Computed values

We ran DFT (PBEsol) on Ta4CuIrAl4 (space group Amm2) and found that its unit cell volume (20 atoms) is 308.4 Å³ and its volume per atom is 15.42 Å³.

When Al4GaInP2Sb4 (space group Cm) is calculated with PET-OMat-S+D3(BJ) (machine-learned potential), the unit cell volume is 640.5 Å³ and the number of formula units Z is 2.